Q: What does DFT (r2SCAN) give for EuSi2 (space group P6/mmm)?
A: The total magnetic moment per formula unit is 0.00 μB.

Q: What does DFT (r2SCAN) give for Sr2Lu2O5 (space group Cmcm)?
A: The magnetic moment is 0.00 μB per formula unit.

Q: What does r2SCAN+rVV10 give for CaZnN (space group P4/nmm)?
A: The total magnetic moment is 0.00 μB per formula unit.

Task: estimate the DFT (r2SCAN) result for CrGa4Ge (space group P4/mmm).
Answer: magnetic moment 0.00 μB per formula unit

Q: What does DFT (r2SCAN) give for ZnHf(CN2)3 (space group P-6c2)?
A: The magnetic moment per formula unit is 0.00 μB.

Q: What does DFT (r2SCAN) give for LiBC4N4 (space group P-43m)?
A: The net moment m per formula unit is 0.00 μ_B.

Q: What does DFT (r2SCAN) give for Sm2Ru3Ge5 (space group P4/mnc) (remark: 4f moments left out)?
A: The magnetic moment is 0.00 μB/formula unit.

Q: What does DFT (r2SCAN) give for NaCl-type ScC?
A: The magnetic moment is 0.00 μB per formula unit.

Q: What does rev-vdW-DF2 give for Tl2ZrBr6 (space group P4/mnc)?
A: The total magnetic moment is 0.00 μB per formula unit.

Task: estimate the r2SCAN+rVV10 result for La2AsO4(N3) (space group P-1).
Answer: total spin moment 0.00 μB/formula unit

Task: estimate the DFT (r2SCAN) result for AuInSiTe4 (space group I-4).
Answer: total magnetic moment 0.00 μB/formula unit

Q: What does HISS give for Ca3VO4 (space group Cmmm) (remark: not the ground state)?
A: The net moment m per formula unit is 3.00 μ_B.

Q: What does DFT (r2SCAN) give for CaRuO4F (space group C2/m)?
A: The net moment per formula unit is 0.00 μB.

Task: estimate the hybrid DFT (HSE06) result for MnTaSe3 (space group P2_1/m).
Answer: net moment m per formula unit 0.00 μ_B

Q: What does DFT (r2SCAN) give for TlScMo2O8 (space group P-3m1)?
A: The net magnetic moment is 0.00 μB per formula unit.

Q: What does DFT (r2SCAN) give for CsRb2MnO4 (space group I-4) (remark: another spin order may be lower)?
A: The net magnetic moment is 2.0 μB per formula unit.